DFT results

C9H13N5O5 (P21); r2SCAN+rVV10; unit cell volume (64 atoms): 554.2 Å³; volume per atom: 8.660 Å³
SnGe13Si2 (P3m1); GFN1-xTB (tight binding); unit cell volume: 391.0 Å³; number of formula units Z: 1
monoclinic Rb₂NpRu₃O₁₂ (P2, monoclinic); DFT (r2SCAN); cell volume V (36 atoms): 545.4 Å³
tetragonal SnGe₂ (I4/mmm, tetragonal); DFT (PBEsol); unit cell volume (6 atoms): 125.1 Å³
orthorhombic LuPtSi₂ (Immm, orthorhombic); DFT (PBE); volume of the conventional unit cell: 564.5 Å³; number of atoms in the cell: 32
double perovskite Sr2AlTaO6 (Fm-3m); Hartree-Fock; unit cell volume (Z = 4): 475.7 Å³
BaPt2S3 (P41212); DFT (r2SCAN); volume of the unit cell (72 atoms): 1636 Å³; volume per atom: 22.72 Å³
triclinic C₁₆H₄F₁₀N₄ (P1̄, triclinic); r2SCAN+rVV10; cell volume V: 350.4 Å³; number of atoms in the cell: 34
RuCo3 (P-6m2); MACE-MPA-0 (machine-learned potential); unit-cell volume (4 atoms): 47.16 Å³
monoclinic Ca₂Pt₃Al₉ (C2/c, monoclinic); DFT (r2SCAN); volume of the conventional unit cell: 948.1 Å³; number of atoms in the cell: 56
Ti4Bi2Sb5As (Amm2); r2SCAN+D3(BJ)-ATM; volume of the unit cell (24 atoms): 513.7 Å³
orthorhombic Na₃BrI₂ (Imm2, orthorhombic); PET-OMat-S (machine-learned potential); conventional cell volume: 510.5 Å³; number of atoms in the cell: 12
hexagonal Au₂Sn₃ (P6₃/mmc, hexagonal); PET-MAD-S 1.6 (machine-learned potential); volume of the conventional unit cell: 242.9 Å³; number of formula units Z: 2
Pt; DFT (LDA); unit-cell volume (4 atoms): 58.88 Å³
tetragonal Cs₄ZnCd₃As₄ (I4̄2m, tetragonal); hybrid DFT (HSE06); unit-cell volume: 758.7 Å³; number of formula units Z: 2
cubic perovskite CsCdF3 (Pm-3m); DFT (PBEsol); volume of the unit cell: 89.38 Å³; number of atoms in the cell: 5